Within GGA-PBEsol, Fe5 Ga2 Ni1 (#139) (-3% biaxial strain in the (100) plane) is found to have an electronic DOS in a window of about ±0.2 eV centered on the Fermi energy of 0.815 states/eV per atom, a spin polarisation in the vicinity of the Fermi level of -22.18 %, a maximum local spin moment of 2.279 Bohr magnetons, a ΔE vs. the undeformed cell of 27.71 meV/atom and a direction-averaged in-plane stress σip (positive for tension) of -13.12 GPa. F6 Pt1 Tl2 (#164) was studied in GGA-PBEsol, where its elastic tensor component C33 equals 35.01 GPa, its elastic tensor component C44 equals 8.17 GPa, its isotropic Poisson ratio (VRH) equals 0.352, its longitudinal sound speed in the polycrystalline material equals 2.268 km/s, its transverse wave speed cT in a polycrystalline solid equals 1.082 km/s and its elastic Debye temperature θD equals 143.6 K. SmEr3S6 (P21/m) (at 600 K) was studied in r²SCAN, where its lattice contribution to the thermal conductivity parallel to a equals 1.3 W/(m K), its κL,b equals 2.2 W/(m K) and its c-axis lattice thermal conductivity equals 1.7 W/(m K). Within r²SCAN, Cu3 Ni4 Rh2 (#12) is found to have a mean Bader effective charge QB of Ni of 0.07 e, a mean Bader effective charge QB of Rh of -0.29 e and a mean Bader effective charge QB of Cu of 0.10 e. Within GGA-PBEsol, Cu4 Ni1 (#84) is found to have a crystal density of 9.359 g/cm³, a mean distance to the closest neighbouring atom of 2.484 Å, an a-axis length of 5.638 Å, a cell length c of 6.985 Å and an average of the 12 shortest interatomic distances from the Ni site of 2.500 Å. Within HSE06 + spin-orbit coupling, electron carriers in Bi3 Ga1 O6 (#36) is found to have a thermopower S with 1e+18 carriers/cm³ at 900 K of -680 uV/K, a thermopower S with 1e+19 carriers/cm³ at 900 K of -482 uV/K, a thermopower S with 1e+20 carriers/cm³ at 900 K of -287 uV/K and a thermopower S with 1e+21 carriers/cm³ at 900 K of -110 uV/K. Fe3Ni2Si3 (P63/mcm) (double counting: fixed, bands: r2scan, kelvin: 600) was studied in r2SCAN+DMFT at 600 K with a fixed double counting, paramagnetic, where its paramagnetic DMFT band gap equals 0.0 eV, its largest persistent on-site moment along one axis in the paramagnetic DMFT solution equals 0.60 Bohr magnetons and its largest equal-time local moment ⟨m_z²⟩^(1/2) from dynamical mean-field theory (DMFT) equals 1.80 Bohr magnetons. In₀.₆₂₅Ga₀.₃₇₅As₀.₆₈₇₅P₀.₃₁₂₅/In₀.₇₅Ga₀.₂₅As₀.₈₁₂₅P₀.₁₈₇₅ grown on InP(001) was studied in HSE06 + spin-orbit coupling, where its conduction band lineup (In₀.₇₅Ga₀.₂₅As₀.₈₁₂₅P₀.₁₈₇₅ measured from In₀.₆₂₅Ga₀.₃₇₅As₀.₆₈₇₅P₀.₃₁₂₅) equals -0.109 eV, its valence band lineup (In₀.₆₂₅Ga₀.₃₇₅As₀.₆₈₇₅P₀.₃₁₂₅ measured from In₀.₇₅Ga₀.₂₅As₀.₈₁₂₅P₀.₁₈₇₅) equals -0.071 eV, its calculated Eg(In₀.₆₂₅Ga₀.₃₇₅As₀.₆₈₇₅P₀.₃₁₂₅) equals 0.810 eV and its calculated Eg(In₀.₇₅Ga₀.₂₅As₀.₈₁₂₅P₀.₁₈₇₅) equals 0.630 eV.